DFT results

orthorhombic TiTaSi$_2$ (space group Immm) / PBEsol / volume of the conventional unit cell (8 atoms) 118.6 Å³
tetragonal HfGeP (space group P4/nmm) / HISS / unit cell volume (6 atoms) 103.6 Å³
tetragonal In$_2$AsN (space group P4/mmm) / rev-vdW-DF2 / conventional cell volume (Z = 1) 74.45 Å³
AlB2-type CrB$_2$ (space group P6/mmm) / BLYP (remark: not the ground state; doubtful) / cell volume (Z = 1) 23.98 Å³
Ta5W (space group P4/mmm) / r²SCAN / cell volume (Z = 1) 105.8 Å³
orthorhombic ordered Hf$_{0.5}$Zr$_{0.5}$Si (space group Pmn2$_1$) / PBEsol / volume of the conventional unit cell 136.2 Å³ / number of atoms in the cell 8
rhombohedral AgCrS$_2$ (space group R3m) / PBEsol / unit cell volume (hexagonal axes) 209.0 Å³ / number of atoms in the cell 12
rhombohedral CdTlAs$_3$O$_6$ (space group R3) / PBEsol / conventional cell volume (hexagonal axes) 639.9 Å³ / number of formula units Z 3